DFT results

Within MS1, As2Cu3KRb2 (R-3m, #166) is found to have a unit cell volume (hexagonal axes, 24 atoms) of 652.3 Å³.

In4LuSc3 (I4/mmm, #139) was studied in HSE, where its unit cell volume equals 368.5 Å³, its number of atoms in the cell equals 16 and its volume per atom equals 23.03 Å³.

Within r²SCAN, CaF2-type cobalt disilicide is found to have a unit-cell volume of 151.6 Å³, a number of atoms in the cell of 12 and a volume per atom of 12.63 Å³.

B2GaN2P (I-4m2, #119) was studied in TM, where its unit cell volume (12 atoms) equals 114.8 Å³ and its volume per atom equals 9.567 Å³.

CaNiGe2 (Cmcm) was studied in r²SCAN, where its volume of the unit cell (Z = 4) equals 291.5 Å³ and its volume per atom equals 18.22 Å³.

Within GGA-PBEsol, lutetium oxysulfide (P-3m1, #164) is found to have a unit cell volume (Z = 1) of 75.26 Å³ and a volume per atom of 15.05 Å³.

Within GGA-PBE, AsNa3Se4 (P-421c, #114) is found to have a unit cell volume of 412.8 Å³ and a number of formula units Z of 2.

Zn4SeTe3 (I-42m) was studied in MACE-MPA-0 (machine-learned potential), where its unit cell volume (16 atoms) equals 451.0 Å³.